When Mn2Pd12BiSb (space group I4/mmm, tetragonal) (spin-unpolarized) is calculated with DFT-PBEsol, the average volume per atom is 15.0 Å³ per atom.